With AM05, we obtain for Cu3AgAl3 in No. 1 (P1 ordering, 50% unlike pairs) a density of states within about 0.4 eV of the Fermi energy of 0.291 states/eV per atom.

With LDA, we obtain for Ti4Zr4Bi3Sb in No. 38 a density of states within about 0.4 eV of the Fermi energy of 1.084 states/eV per atom.

With PBEsol, we obtain for Ca4ZnCu5Sn2 in No. 38 a density of states within about 0.4 eV of the Fermi energy of 0.437 states/eV per atom.

Calculations on Au substituting for Zn in Ca2MgZnBi4 in C2 (1 in 4) with BLYP yield a density of states within about 0.4 eV of the Fermi energy of 0.216 states/eV per atom.

With r²SCAN+SOC, we obtain for La2Pd4BiSb3 in No. 115 a density of states within about 0.4 eV of the Fermi energy of 0.408 states/eV per atom.

Calculations on MnFe2Sn in P4/mmm (on the lattice of MnFe2Al) with optB86b-vdW yield a density of states within about 0.4 eV of the Fermi energy of 0.988 states/eV per atom, a spin polarization ratio near the Fermi energy of 21.69 % and a largest single-site spin moment (m_max) of 2.630 Bohr magnetons.

Calculations on Ta3O8 in Pmma (-0.75% uniaxial strain along [010]) with r2SCAN yield a density of states within about 0.4 eV of the Fermi energy of 0.405 states/eV per atom, a strain energy Es of 1.375 meV atom⁻¹ and a σ_uniaxial (tensile > 0) of -4.463 GPa.

Calculations on Ta4MoSSe9 in R3m (+2.4% biaxial strain in the (0001) plane, other dimensions held) with r²SCAN+rVV10 yield a density of states within about 0.4 eV of the Fermi energy of 0.533 states/eV per atom, a strain energy Es of 17.30 meV atom⁻¹ and an average in-plane normal stress (+ tensile, − compressive) of 5.100 GPa.

With LDA, we obtain for manganese on the gold site in L12 AuCu3 (1 of 8 replaced) a density of states within about 0.4 eV of the Fermi energy of 0.332 states/eV per atom, a spin polarization ratio near the Fermi energy of -14.24 %, a total spin moment per cell of 3.448 Bohr magnetons and a largest single-site spin moment (m_max) of 3.374 Bohr magnetons.

Calculations on Pb substituting for Au in Nb3Au2 in I4/mmm (1 in 10) with PBEsol yield a density of states within about 0.4 eV of the Fermi energy of 0.598 states/eV per atom.

Calculations on La12PdAuIn4 in P-62m with BEEF-vdW yield a density of states within about 0.4 eV of the Fermi energy of 1.437 states/eV per atom.

Calculations on neutral silicon on the germanium site in LaIrGe2Si in No. 107 (25 atoms/cell) with HSE06 yield a density of states within about 0.4 eV of the Fermi energy of 0.258 states/eV per atom.

With HSE06, we obtain for Sn5S3Se6Te in No. 156 a density of states within about 0.4 eV of the Fermi energy of 0.098 states/eV per atom.

Calculations on zinc on the platinum site in Pt2Al3 in No. 164 (1 of 18 replaced) with HSE06 yield a density of states within about 0.4 eV of the Fermi energy of 0.145 states/eV per atom.

With rev-vdW-DF2, we obtain for PtSn2Ta2S10 in No. 164 (at the lattice parameters of PtSn2V2S10) a density of states within about 0.4 eV of the Fermi energy of 0.244 states/eV per atom.

Calculations on Mg3MoN3 in No. 63 ((001) in-plane biaxial strain of +0.8%) with HSE06 yield a density of states within about 0.4 eV of the Fermi energy of 0.075 states/eV per atom.